According to r2SCAN meta-GGA, CaNiAl5 (P4/mmm) has a lightness (L*) of 82, a CIELAB red-green coordinate a* of -3, a yellowness (b*) of 4 and a metric chroma C*_ab of 5. At the r2SCAN meta-GGA level, TiTa2Pt (Ama2) shows a lightness (L*) of 85, a CIELAB red-green coordinate a* of -2, a yellowness (b*) of 2 and a metric chroma C*_ab of 3.